Calculated properties

- orthorhombic ZnMgSrBaSi2 (space group Pmm2), 1 + 1 superlattice: PBEsol ΔEf -0.39 eV/atom